With r²SCAN+SOC, we obtain for tetragonal WZn2Ag in P4/mmm, tetragonal an energy of formation of 0.14 eV per atom.
With r²SCAN+rVV10, we obtain for monoclinic K2SmHoTe4 in P2/m, monoclinic an energy of formation of -1.66 eV per atom.
Calculations on Sr3Bi2 in R-3 with mBEEF (remark: doubtful: it includes the strain energy of another functional's geometry) yield an energy of formation of -0.98 eV per atom.
With r²SCAN+U, we obtain for orthorhombic KV4O10 in Pma2, orthorhombic an energy of formation of -2.36 eV per atom.
With r2SCAN meta-GGA, we obtain for orthorhombic LuPdGa in Pnma, orthorhombic an energy of formation of -0.92 eV per atom.
With DFT (PBEsol), we obtain for tetragonal ScPt2Cd in P4/mmm, tetragonal an energy of formation of -0.85 eV per atom.
With r²SCAN, corrected for spin-orbit coupling, we obtain for MnPt in P4/mmm an energy of formation of -0.74 eV per atom.
Calculations on tetragonal Cu9In11Se20 in I-4, tetragonal with r²SCAN+rVV10 yield an energy of formation of -0.50 eV per atom.
Calculations on cubic ZrAg3 in Pm-3m, cubic with DFT (PBEsol) yield an energy of formation of 0.18 eV per atom.
Calculations on tetragonal Ag8MgZn15Ga8S32 in I-4, tetragonal with r²SCANh yield an energy of formation of -0.86 eV per atom.
With r2SCAN meta-GGA, we obtain for tetragonal HfTi4Zn5 in P4/mmm, tetragonal an energy of formation of -0.23 eV per atom.
With r²SCAN+rVV10, we obtain for orthorhombic CsZr12Ge12Sb8Te4 in Cmmm, orthorhombic an energy of formation of -0.79 eV per atom.